## monoclinic Mo3 Nb2 W2 (C2/m)
DFT-r2SCAN results
stiffness coefficient c11: 429 GPa
stiffness coefficient c12: 159 GPa
stiffness coefficient c13: 175 GPa
stiffness coefficient c22: 453 GPa
stiffness coefficient c23: 159 GPa
stiffness coefficient c33: 436 GPa